DFT results

crystal, space group, system, functional, result
titanium nitride Ti6N, P-31m, "(0001) surface, top layer 3 Ti, then N", r²SCAN, outward relaxation of surface Ti atoms relative to the slab center -0.05 angstrom
C19H18O2, Cc, -, r²SCAN+rVV10, "hole effective mass at 10° from the c axis 4.9 m₀; m*h,b 21 m₀; hole effective mass at 10 degrees from the direction perpendicular to the bc plane 27 m₀"
ScAu8Zn4, I4/mmm, -, r²SCAN, 3d orbital population per Sc atom (occupied states) 1.8; centroid of the occupied Sc 3d PDOS (EF = 0) -2.59 eV; 5d orbital population per Au atom (occupied states) 9.8; centroid of the occupied Au 5d PDOS (EF = 0) -4.82 eV; 3d orbital population per Zn atom (occupied states) 10; centroid of the occupied Zn 3d PDOS (EF = 0) -7.84 eV
Lu2Ti1.3Sn0.7O7, Fd-3m, randomly substituted solid solution, r²SCAN, energy of mixing 3.3 meV/atom; interaction parameter Ω 0.079 eV per shared site; density 7.77 g/cm^3; departure of the cell volume from Vegard's law (positive if larger) 0.7 %
BiFMgO2, P2_1/m, -, r²SCAN, "hole eff. mass (7° from [101]) 3.7 m₀; m*h,b 4.0 m₀; m* of holes at 24° from the a-axis 7.7 m₀"
BaC2O6Rb2, R-3m, -, r²SCAN, computed Eg (direct) 4.15 eV
copper iridium oxide CuIrO4, I4_1md, -, r²SCAN, bulk-to-shear modulus ratio 2.64; longitudinal sound velocity 6.13 km/s; shear-wave speed cs 3.08 km/s; average elastic wave velocity vm 3.45 km/s; Debye characteristic temperature 474 K; glass limit of κ_lat 1.5 W m⁻¹ K⁻¹
PdS2 on MgAl2Se4, -, -, HSE06 with r²SCAN's spin-orbit shift, computed bandgap of MgAl2Se4 2.10 eV; computed bandgap of PdS2 2.21 eV